DFT results

CaLa2Pd4Ga3 (space group P-4m2) was studied in r²SCAN, where its plasma frequency equals 3.51 eV, its rms Fermi velocity equals 4.00 ×10⁵ m/s, its resistivity times mean free path equals 16.7 ×10⁻¹⁶ Ω m², its lowest plasma frequency equals 2.25 eV, its highest plasma frequency equals 4.00 eV and its resistivity times mean free path along best axis equals 12.9 ×10⁻¹⁶ Ω m².